Calculated properties

We ran r2SCAN+rVV10, with independent particles on inverse perovskite PbBa3O and found that its film extinction coefficient at 248 nm is 1.85 and its n (film, λ = 248 nm) is 1.19.
When Y3Sb2Te (space group Immm) is calculated with r2SCAN+rVV10, with independent particles, the film extinction coefficient at 248 nm is 2.17 and the n (film, λ = 248 nm) is 2.28.